## Ga1 Ge1 Sr1 [Imm2]
r2SCAN meta-GGA results
quadrupole coupling size (Ge): 26.5 MHz
highest NQR line (Ge): 4.41 MHz